First-principles data

| Crystal | Space group | Functional | Result |
|---|---|---|---|
| W-Mo-Ag-Al compound WMoAgAl5 | P4/mmm | EAM (force field) | cell volume V 135.7 Å³; number of formula units Z 1 |
| Hg2Sn2S3Te | Pmmm | DFT (PBE) | cell volume V 200.3 Å³; number of formula units Z 1 |
| Sc2SiGe | Pm | hybrid DFT (HSE06) | cell volume V 73.90 Å³; number of atoms in the cell 4; volume per atom 18.47 Å³ |
| hafnium cobalt boride Hf3CoB2 | Amm2 | DFT (r2SCAN) | cell volume V (Z = 2) 168.0 Å³; volume per atom 14.00 Å³ |